crystal & space group & system & functional & remark & result \\
\hline
SrSn$_2$Bi & P4/mmm, #123 & - & PET-MAD-S 1.6 (machine-learned potential) & - & frequency of the lowest Γ-point optical mode (negative values denote imaginary frequencies) -37.53 cm-1 \\
SrZn & Pm-3m, #221 & - & r2SCAN & - & interband part of Im ε(ω) at a photon energy of 3 eV 3.4; interband part of Im ε(ω) at a photon energy of 5 eV 5.0 \\
Ca$_3$Ni$_3$In & Cmcm, #63 & - & r2SCAN & - & ⟨q$_{Bader}$⟩(Ca) 1.29 e; ⟨q$_{Bader}$⟩(Ni) -1.11 e; ⟨q$_{Bader}$⟩(In) -0.54 e \\
SrMg$_3$TiN$_4$ & I4$_1$/a, #88 & Ti monovacancy (V$_\text{Ti}$) & r2SCAN with HSE06 band edges & - & ZPL for capture of a valence-band hole (initial charge state -2) 1.82 eV; Franck–Condon shift for hole capture at charge -2 0.58 eV; avg. phonon energy (h⁺ capture at q = -2) 49 meV; lower-bound Huang-Rhys factor for capture of a hole by the defect with charge -2 11.8; crossing-point barrier for nonradiative multiphonon hole capture by the center in charge state -2 0.65 eV; peak emission energy E$_{em}$ for hole capture at charge -2 (if radiative) 1.23 eV \\
ScPtAl4 & Cmcm & - & r2SCAN & - & ρλ along the worst axis 46.2 ×10⁻¹⁶ Ω m² \\
Ca$_6$IrAg$_5$ & C2/m, #12 & substitutional Pt on the Ag site (Pt$_\text{Ag}$) (next to 8 Ca), substituted fraction x = 1/15 & HISS & - & density of states within about 0.4 eV of the Fermi energy 0.399 states/eV per atom \\
Cs$_6$MgCl$_8$ & Fm-3m, #225 & - & r2SCAN+rVV10 & - & energy separation between the two highest valence bands 0.00 eV \\
C8H16Au2N8Zn & C2/m & - & r2SCAN+rVV10 shifted to the HSE06 gap & - & n(0) 1.86; electronic contribution to the dielectric constant 3.46; refractive index at a wavelength of 589 nm 1.99; birefringence in the long-wavelength limit 0.184; 589 nm birefringence 0.430; direct absorption edge (α = 1 μm⁻¹) 2.71 eV \\
Cu$_6$PtO$_8$ & Immm, #71 & - & r2SCAN & - & cell volume per atom 11.4 Å3/atom \\
MgCoAs & Pnma, #62 & - & r2SCAN & - & electric field gradient (EFG) V$_{zz}$ at magnesium nuclei -0.87 ×10²¹ V/m²; electric field gradient asymmetry η at the magnesium nucleus 0.31; Mg quadrupolar coupling constant C$_Q$ (absolute value) 4.17 MHz; highest-frequency Mg NQR line 1.23 MHz; electric field gradient (EFG) V$_{zz}$ at cobalt nuclei 4.27 ×10²¹ V/m²; electric field gradient asymmetry η at the cobalt nucleus 0.79 \\
SrMg2VF8 & Cmmm & - & r2SCAN+U & - & electric field gradient (EFG) V$_{zz}$ at strontium nuclei 4.21 ×10²¹ V/m²; electric field gradient asymmetry η at the strontium nucleus 0.20; Sr quadrupolar coupling constant C$_Q$ (absolute value) 31.1 MHz; highest-frequency Sr NQR line 5.16 MHz; electric field gradient (EFG) V$_{zz}$ at magnesium nuclei 1.48 ×10²¹ V/m²; electric field gradient asymmetry η at the magnesium nucleus 0.81 \\
CaYPd & I4mm, #107 & - & r2SCAN & - & CIE 1976 lightness 80; CIE 1976 a* coordinate 2; colour coordinate b* 16; C*$_{ab}$ 16 \\
HfTi$_2$O & Cmmm, #65 & (010)-oriented surface, Ti termination above Ti and, on the other side, HfO termination above Ti & r2SCAN & - & averaged surface energy E$_{surf}$ 2.54 J m⁻²; azimuthally averaged mean surface stress (tensile > 0) 1.5 N/m \\
Y$_3$MgO & Pm-3m, #221 & - & r2SCAN & - & compression modulus 74 GPa \\
AgBiPdS$_3$ & P2$_1$2$_1$2$_1$, #19 & - & r2SCAN & - & E_above_hull 13 meV per atom; crystal binding energy relative to isolated atoms 3.38 eV per atom; mass density 6.52 g/cm^3; DFT+SOC formation energy -0.313 eV per atom \\
Ca$_3$Ga$_5$ & P2$_1$/m, #11 & - & N12 & - & density of states within about 0.4 eV of the Fermi energy 0.377 states/eV per atom \\
Li$_4$PdNp$_3$S$_8$ & C2/m, #12 & - & r2SCAN & - & total m$_s$ (with SOC) 3.15 μB per formula unit \\
RbAc$_2$CoO$_5$ & P4/mbm, #127 & - & r2SCAN+U & - & 4p orbital population per Rb atom (occupied states) 5.9; occupied Rb 4p band center relative to the valence band maximum -9.56 eV; 3d orbital population per Co atom (occupied states) 7.0; occupied Co 3d band center relative to the valence band maximum -3.57 eV; 6d orbital population per Ac atom (occupied states) 1.1; occupied Ac 6d band center relative to the valence band maximum -2.18 eV \\
EuFe$_2$Br$_8$ & C2/m, #12 & - & r2SCAN+U+rVV10 & - & E_above_hull 74 meV per atom; mass density 4.12 g/cm^3 \\
MnNi$_3$Pt & I4mm, #107 & same cell size and shape as MnNi$_3$Co & PBEsol & - & average nearest-neighbor distance 2.398 Å; average distance from the Pt site to its 14 nearest neighbors 2.646 Å \\
KMnOsO$_6$ & P312, #149 & - & r2SCAN shifted to the HSE06 gap & - & calculated blueshift of the absorption onset from the bandgap 0.07 eV; direct absorption edge (α = 10 μm⁻¹) 2.88 eV; α$_{direct}$ at λ = 589 nm 1.1 per μm; theoretical maximum power conversion efficiency of a 0.5 μm thick solar cell from direct absorption 21.9 % \\
Hf$_3$Zr$_3$AlSb$_2$ & P-62m, #189 & 121Sb Mössbauer effect & r2SCAN & - & δ(Sb) relative to InSb 2.34 mm/s; eQV_zz(Sb) -1.95 mm/s; electric field gradient (EFG) V$_{zz}$ at antimony nuclei 4.45 ×10²¹ V/m²; electric field gradient asymmetry η at the antimony nucleus 0.00 \\
Zr$_3$O & P6$_3$22, #182 & (10-10)-oriented surface, Zr$_2$O termination above Zr$_2$O and, on the other side, 2 Zr termination above Zr$_2$O & r2SCAN & - & averaged surface energy E$_{surf}$ 1.89 J m⁻²; azimuthally averaged mean surface stress (tensile > 0) 1.8 N/m \\
CdZn$_3$Te$_4$ & P-43m, #215 & (210)-oriented surface, a half-occupied layer of Zn termination above Te, from the bulk band edges & HSE06 & - & CBM depth below vacuum 3.67 eV \\
ZrSSe/WSSe van der Waals heterostructure & - & - & r2SCAN+rVV10 with HSE06 band edges & - & conduction-band edge of ZrSSe above that of WSSe -1.57 eV \\
GaAl$_2$N$_3$ & Cc, #9 & N on the Ga site (N$_\text{Ga}$), in the growth limit that most favours this defect & r2SCAN with HSE06 band edges & - & formation energy at the VBM for charge state +2 6.02 eV; formation energy at the VBM for charge state +1 7.16 eV; formation energy at the VBM for charge state 0 9.33 eV; formation energy at the VBM for charge state -1 11.86 eV; formation energy at the VBM for charge state -2 15.96 eV \\
SrIn$_2$P$_2$ & P6$_3$/mmc, #194 & - & HSE06 with spin–orbit coupling & - & thermopower S (undoped, a direction, 600 K) -606 μV K⁻¹; thermopower S (undoped, a direction, 900 K) -453 μV K⁻¹; intrinsic c-axis thermopower at 600 K 281 μV K⁻¹; intrinsic c-axis thermopower at 900 K 388 μV K⁻¹ \\
SrNb$_x$Ti$_{1-x}$O$_3$ (x = 0.75) & Pm-3m, #221 & random-alloy phase & r2SCAN & - & cell volume per atom 12.8 Å3/atom \\
InGaTe & P3m1, #156 & +2% strain applied along the [0001] axis & PBEsol & without LO-TO splitting & ω$_{max}$(Γ) 141 cm-1 \\
LuTaN2O & Ima2 & on the lattice of LaTaN2O & PBEsol & - & frequency of the lowest Γ-point optical mode (negative values denote imaginary frequencies) 58.40 cm-1; direction-averaged optical dielectric constant 9.257; directionally averaged long-wavelength refractive index 3.043 \\
LaCu$_2$Ag$_3$ & P6/mmm, #191 & - & HSE06 & - & frequency of the lowest Γ-point optical mode (negative values denote imaginary frequencies) 44.35 cm-1 \\
Nb$_7$Au & P4/mmm, #123 & - & optPBE-vdW & - & frequency of the lowest Γ-point optical mode (negative values denote imaginary frequencies) 86.96 cm-1 \\